Calculated properties

1. Ni2Sc2O7 (space group Fd-3m): r²SCAN magnetic moment 0.00 μB per formula unit
2. Ba2SrMn2O8 (space group #166): PBEsol (remark: another spin order may be lower) magnetic moment 4.00 μB per formula unit
3. spinel ZnCr2S4 (space group Fd-3m): optB86b-vdW (remark: in its own antiferromagnetic order) magnetic moment 0.00 μB per formula unit
4. CrCo2Ni5 (space group #55): r²SCAN magnetic moment 3.49 μB per formula unit
5. FeCo4Mn (space group #191): LDA+SOC (remark: doubtful; another spin order may be lower) magnetic moment 3.44 μB per formula unit
6. ZrAgZn (space group #194): r²SCAN magnetic moment 0.00 μB per formula unit
7. ZrVB4 (space group #65): r²SCAN magnetic moment 0.00 μB per formula unit
8. La3RuIn (space group #221): r²SCAN magnetic moment 0.00 μB per formula unit
9. RbGe3TaO9 (space group #188): r2SCAN+rVV10 magnetic moment 0.00 μB per formula unit
10. Co3Fe (space group #221): optB88-vdW magnetic moment 7.3 μB per formula unit
11. Li2Mn2GeO5 (space group #36): r2SCAN+U magnetic moment 0.00 μB per formula unit
12. Na2Sr2Ir2O9 (space group #150): r²SCAN magnetic moment 0.00 μB per formula unit
13. WReSe3Te (space group #156): rVV10 magnetic moment 0.20 μB per formula unit
14. Ca2GaSnN3 (space group Pnma): HSE06 magnetic moment 0.00 μB per formula unit
15. SrTe2F11 (space group #72): r²SCAN magnetic moment 0.00 μB per formula unit
16. NbB3O6 (space group #6): r²SCAN magnetic moment 0.00 μB per formula unit
17. Sn5Te6 (space group #166): r²SCAN magnetic moment 0.00 μB per formula unit
18. AgNiGe2O6 (space group C2/c): r²SCAN magnetic moment 0.00 μB per formula unit
19. FeGa2Se4 (space group #121): r²SCAN magnetic moment 0.00 μB per formula unit
20. CaCrF6 (space group #148): HSE06 magnetic moment 0.00 μB per formula unit
21. La2InFeO6 (space group #148): PBEsol (remark: not the ground state) magnetic moment 5.0 μB per formula unit
22. CdSnF6 (space group #201): r2SCAN+rVV10 magnetic moment 0.00 μB per formula unit
23. Na2USb2S6 (space group #12): r2SCAN+rVV10 magnetic moment 0.00 μB per formula unit
24. Hf2Ti2CrN5 (space group Imm2): PBEsol (remark: another spin order may be lower) magnetic moment 2.27 μB per formula unit
25. YCrO4 (space group I41/a): r2SCAN+U (remark: the magnetic order is undecided) magnetic moment 0.00 μB per formula unit
26. Co2GeTe5 (space group #55): r2SCAN+rVV10 magnetic moment 0.00 μB per formula unit
27. Cr2Fe (space group #63): OFR2 (remark: another spin order may be lower) magnetic moment 1.84 μB per formula unit
28. cubic BN: vdW-DF-cx magnetic moment 0.00 μB per formula unit
29. Ca2HgTe (space group #63): r²SCAN magnetic moment 0.53 μB per formula unit
30. Sr17Cu18HgP18 (space group #164): HSE06 magnetic moment 0.00 μB per formula unit
31. AgAlSi2As4 (space group #82): r²SCAN magnetic moment 0.00 μB per formula unit
32. CoCu2 (space group #225): LDA (remark: another spin order may be lower) magnetic moment 1.36 μB per formula unit